Computed values

With r2SCAN meta-GGA, we obtain for FeNi2Cu (Pmmm) a spectral width of the hyperbolic regime of 0.00 eV and an interband ε_2 averaged over 800–2500 nm of 28.
Calculations on BaPtBr5 (C2/c) with r²SCAN+rVV10 yield a spectral width of the hyperbolic regime of 1.77 eV and an interband ε_2 averaged over 800–2500 nm of 0.37.
With r2SCAN meta-GGA, we obtain for Sc4InSnC2 (P-6m2) a spectral width of the hyperbolic regime of 0.44 eV and an interband ε_2 averaged over 800–2500 nm of 19.